{"compound": "BaHo2NiO5", "space_group": "Immm, no. 71", "system": "temperature: 300", "method": "Boltzmann equation in PBEsol", "mean width of the phonons, as a share of their frequency, at 300 K by the Boltzmann equation in PBEsol [%]": 5.66, "share of the lattice thermal conductivity that is tunnelling between modes at 300 K by the Boltzmann equation in PBEsol [%]": 15.16}